## cubic double perovskite ReZnBa2O6
DFT (r2SCAN) results
net moment: 1.0 μB/formula unit

## LiPbSb2 (space group P4/mmm)
r²SCAN+rVV10 results
total magnetic moment per formula unit: 0.00 μB

## IrRh2Co4 (space group Imm2)
DFT (r2SCAN) results
remark: another spin order may be lower
magnetic moment per formula unit: 9.54 μB

## AgRu3 (space group Pm-3m)
DFT-LDA results
magnetic moment: 0.00 μB/formula unit

## Al3BN4 (space group Cm, no. 8)
r²SCAN+rVV10 results
net magnetisation: 0.00 μB per formula unit

## TcBi2YO8 (space group C2/m, no. 12)
DFT (r2SCAN) results
total spin moment: 0.00 μB per formula unit

## Ni2LaB2 (space group I4/mmm, no. 139)
DFT (PBE) results
total magnetic moment: 0.00 μB per formula unit

## NaN3 (space group R-3m, no. 166)
DFT (r2SCAN) results
total magnetic moment: 0.00 μB per formula unit

## B2 KI
r²SCAN+rVV10 results
net magnetisation: 0.00 μB per formula unit

## VFeCuO5 (space group Pnnm, no. 58)
DFT (r2SCAN) results
net moment: 0.00 μB/formula unit

## Zn15MgO16 (space group Cm, no. 8)
B3LYP results
net magnetic moment: 0.00 μB per formula unit

## WVO4 (space group Cmmm)
DFT (PBE) results
remark: not the ground state
magnetic moment: 1.99 μB/formula unit